Computed values

Compound  Symmetry  Theory  Remark  ε_∞ (scissor-corrected to the HSE06 gap)  Static dielectric constant ε_0 with a scissor correction to the HSE06 gap
OPTbZn  #129  PBEsol, with the gap widened to HSE06's  4f levels left out  8.2  29.9
chalcopyrite As2BeSn  #122  PBEsol, with the gap widened to HSE06's  -  11.5  13.3
Al2GeSe  #122  PBEsol, with the gap widened to HSE06's  -  9.4  12.4